Simulation summary

When N at the O position (NO) in Aurivillius-phase calcium bismuth tantalate (Cmc2$_{1}$) (site 8b at 0.09 0.45 0.15, in the growth that favours it most) is calculated with r²SCAN with HSE06 band edges, the formation energy E$_{f}$ of the defect with charge +2 for a Fermi level at the top of the valence band is 0.86 eV, the formation energy E$_{f}$ of the defect with charge 0 for a Fermi level at the top of the valence band is 3.87 eV and the formation energy E$_{f}$ of the defect with charge -1 for a Fermi level at the top of the valence band is 5.23 eV.
We ran r²SCAN with HSE06 band edges on the H interstitial (H$_{\mathrm{i}}$) in Ba$_{3}$Si$_{2}$B$_{6}$O$_{16}$ (P-1) (in the growth that favours it most) and found that its formation energy E$_{f}$ of the defect with charge +1 for a Fermi level at the top of the valence band is -1.78 eV and its formation energy E$_{f}$ of the defect with charge -1 for a Fermi level at the top of the valence band is 6.36 eV.